crystal & symmetry & functional & remark & magnetic moment per formula unit [μB] \\
\hline
KAg3Te2 & P-1, #2 & r²SCAN+rVV10 & - & 0.00 \\
Zr2MnPt3Si4 & P-4m2, #115 & DFT (r2SCAN) & - & 0.00 \\
Sr2EuBiO6 & P21/c, #14 & DFT (r2SCAN) & the magnetic order is undecided & 6.0 \\
NaInO2 & R-3m & r²SCAN+rVV10 & - & 0.00 \\
MnB4 & Immm & optB88-vdW & other calculations of this phase find no net moment & 0.53 \\
Hg3O2(BF4)I2 & P21/c, #14 & r²SCAN+rVV10 & - & 0.00 \\
Bi16Zr7GeO40 & Cm, #8 & r²SCANh & - & 0.00 \\
Li2B4O7 & I41cd, #110 & DFT (r2SCAN) & - & 0.00 \\
ScAsS & Cmcm & DFT (r2SCAN) & - & 0.00 \\
NaLiNi2F6 & R3, #146 & r²SCAN+U & - & 0.00 \\
Sc6SbSe3 & P21/m & DFT (r2SCAN) & - & 0.00 \\
Sr2Pd6Ge & C2/m, #12 & DFT (r2SCAN) & - & 0.00 \\
zinc blende VN & - & DFT (PBEsol) & not the ground state & 0.13 \\
K2SnGeH6 & Pm, #6 & r²SCAN+rVV10 & - & 0.00 \\
LiSr2AlGe2 & Ibam, #72 & r²SCAN+rVV10 & - & 0.00 \\
GdBi3V4O16 & C222, #21 & DFT (r2SCAN) & - & 7.00 \\
FePd7 & Fm-3m, #225 & DFT (r2SCAN) & - & 5.97 \\
Gd2MgSi2 & P4/mbm, #127 & DFT (PBE) & - & 0.00 \\
TlEuMnS3 & P21/m & DFT (r2SCAN) & - & 0.00 \\
Ca5Ga2Sb6 & Pbam, #55 & r²SCAN+rVV10 & - & 0.00 \\
CoTlFeO4 & Pnma, #62 & DFT (r2SCAN) & another spin order may be lower & 1.99 \\
Eu2Mg2SiGe & Pmc21 & DFT (PBEsol) & another spin order may be lower & 14.00 \\
ScO2 & P42/mnm, #136 & DFT (PBE) & - & 1.00 \\
Co5Pt4 & Fm-3m & DFT (r2SCAN) & - & 10.93 \\
Rb3Mo2Cl9 & P63/mmc, #194 & r²SCAN+rVV10 & - & 0.00 \\
Sb3(C2O4)2Cl5 & P1, #1 & r²SCAN+D4 & - & 0.00 \\
Ti2TaVS8 & Cmm2, #35 & DFT (r2SCAN) & another spin order may be lower & 1.78 \\
LiTaO2 & P63/mmc, #194 & DFT (r2SCAN) & - & 0.00 \\
KLiMnCl6 & P312, #149 & hybrid DFT (HSE06) & another spin order may be lower & 3.00 \\
orthorhombic Gd2Mo3O12 & - & r²SCAN+U & the magnetic order is undecided & 0.00 \\
IrCr2SbO8 & Cmmm, #65 & DFT (r2SCAN) & doubtful; another spin order may be lower & 4.00 \\
MgPb5 & P63/mmc, #194 & DFT (r2SCAN) & - & 0.00 \\